Simulation summary

With SevenNet-l3i5 (machine-learned potential), we obtain for MgHg6Se5Te2 in R3m a unit-cell volume (hexagonal axes, 42 atoms) of 1353 Å³ and a volume per atom of 32.21 Å³.
Calculations on Ga8Ir3Tb3 in No. 71 with r²SCAN yield a unit-cell volume (28 atoms) of 502.3 Å³.
Calculations on Ir4LaCaAs4 in No. 123 with GGA-PBEsol yield a unit-cell volume (Z = 1) of 188.4 Å³.
With GGA-PBEsol, we obtain for ZnMgTe2 in No. 115 a unit-cell volume (4 atoms) of 122.0 Å³.
With DFT-LDA, we obtain for GaScN2 in No. 166 a unit-cell volume (hexagonal axes) of 120.6 Å³ and a number of formula units Z of 3.
Calculations on MgSnF6 (magnesium hexafluorostannate) in No. 148 with r2SCAN+rVV10 yield a unit-cell volume (hexagonal axes) of 304.3 Å³ and a number of atoms in the cell of 24.
Calculations on zincblende barium sulfide with BEEF-vdW yield a unit-cell volume (8 atoms) of 354.4 Å³.
With r2SCAN+U, we obtain for AlInNi2O5 in No. 2 a unit-cell volume of 763.9 Å³ and a number of formula units Z of 8.
Calculations on Zn5Se2Te3 in No. 160 with PET-MAD-S 1.6+D3(BJ) (machine-learned potential) yield a unit-cell volume (hexagonal axes, 30 atoms) of 770.2 Å³.
Calculations on AlGa3P4 in No. 38 with GGA-PBEsol yield a unit-cell volume of 322.9 Å³, a number of atoms in the cell of 16 and a volume per atom of 20.18 Å³.
Calculations on AuCu5Co4Hf6 in No. 38 with GGA-PBEsol yield a unit-cell volume of 486.7 Å³ and a number of atoms in the cell of 32.
With MACE-MPA-0 (machine-learned potential), we obtain for Ta7SrO9 in No. 123 a unit-cell volume (17 atoms) of 221.3 Å³.
Calculations on Ti9Mg2N10 in No. 164 with r²SCAN yield a unit-cell volume of 211.3 Å³ and a number of formula units Z of 1.
With mBEEF, we obtain for Zn3SnTe4 in No. 215 a unit-cell volume (8 atoms) of 263.1 Å³ and a volume per atom of 32.89 Å³.
With r²SCAN, we obtain for MoZrN2 in No. 123 a unit-cell volume of 44.38 Å³, a number of formula units Z of 1 and a volume per atom of 11.10 Å³.
Calculations on Zn2IrAg in No. 119 with GGA-PBEsol yield a unit-cell volume of 114.7 Å³ and a number of formula units Z of 2.
Calculations on ZnZr3 in Pmm2 with MS1 yield a unit-cell volume of 83.52 Å³ and a number of atoms in the cell of 4.
With r²SCAN, we obtain for InSc2O in No. 194 a unit-cell volume (8 atoms) of 134.1 Å³.
Calculations on SeO2 (selenium dioxide) in No. 135 with PBE+D3 yield a unit-cell volume of 363.6 Å³ and a number of formula units Z of 8.
Calculations on BaClBr in R-3m with GGA-PBEsol yield a unit-cell volume (hexagonal axes, Z = 6) of 612.2 Å³.
Calculations on GeSe2 (germanium diselenide) in No. 43 with r²SCAN yield a unit-cell volume of 2193 Å³, a number of formula units Z of 24 and a volume per atom of 30.46 Å³.
With GGA-PBEsol, we obtain for AlGa2In3P6 in No. 8 a unit-cell volume of 544.5 Å³, a number of formula units Z of 2 and a volume per atom of 22.69 Å³.
With r2SCAN+rVV10, we obtain for AuCa3Sb2 in No. 62 a unit-cell volume of 679.0 Å³ and a number of formula units Z of 4.
With r²SCAN, we obtain for BaGa in Imma a unit-cell volume (8 atoms) of 251.7 Å³.
Calculations on Ge7C in P3m1 with MACE-MPA-0 (machine-learned potential) yield a unit-cell volume (8 atoms) of 165.4 Å³.
Calculations on rhombohedral bismuth in No. 166 with GGA-PBE yield a unit-cell volume (hexagonal axes, 6 atoms) of 221.0 Å³ and a volume per atom of 36.83 Å³.
Calculations on SrPbZrOsO6 in I-4 with GGA-PBEsol yield a unit-cell volume (Z = 2) of 261.8 Å³.
Calculations on Ni2PdPt in No. 65 with GGA-PBEsol yield a unit-cell volume of 101.8 Å³ and a number of atoms in the cell of 8.
Calculations on ZnMgSSe in No. 156 with PET-OMat-S (machine-learned potential) yield a unit-cell volume of 93.76 Å³, a number of formula units Z of 1 and a volume per atom of 23.44 Å³.
With PET-OMat-S (machine-learned potential), we obtain for TaRuBi in F-43m a unit-cell volume of 251.6 Å³ and a number of formula units Z of 4.
Calculations on Cs2TlCuVTe4 in Pna21 with r²SCAN yield a unit-cell volume of 1370 Å³ and a number of atoms in the cell of 36.
With GGA-PBE, we obtain for Sr2SnRuO6 in I4/m a unit-cell volume (Z = 2) of 269.1 Å³.